With r2SCAN, we obtain for Pd2Cu2AgAu2 (C2/m, #12) an Au 5d orbital occupancy per atom of 9.7 and a centroid of the occupied Au 5d PDOS (E_F = 0) of -4.51 eV.
With r2SCAN, we obtain for Ba5Mg4In4 (I4/m) a Ba 5p orbital occupancy per atom of 6.0, a centroid of the occupied Ba 5p PDOS (E_F = 0) of -14.18 eV, an In 5s orbital occupancy per atom of 1.7, a centroid of the occupied In 5s PDOS (E_F = 0) of -5.16 eV, an In 5p orbital occupancy per atom of 3.5 and a centroid of the occupied In 5p PDOS (E_F = 0) of -1.15 eV.
Calculations on LaAu2GaSi (P4/nmm, #129) with r2SCAN yield a Ga 4s orbital occupancy per atom of 1.2, a centroid of the occupied Ga 4s PDOS (E_F = 0) of -6.55 eV, a Ga 4p orbital occupancy per atom of 2.3, a centroid of the occupied Ga 4p PDOS (E_F = 0) of -3.24 eV, a Si 3p orbital occupancy per atom of 3.0 and a centroid of the occupied Si 3p PDOS (E_F = 0) of -3.53 eV.
With r2SCAN, we obtain for WPd7Pt4 (P-1, #2) a W 5d orbital occupancy per atom of 4.6, a centroid of the occupied W 5d PDOS (E_F = 0) of -3.73 eV, a Pd 4d orbital occupancy per atom of 9.2, a centroid of the occupied Pd 4d PDOS (E_F = 0) of -2.93 eV, a Pt 5d orbital occupancy per atom of 8.9 and a centroid of the occupied Pt 5d PDOS (E_F = 0) of -3.33 eV.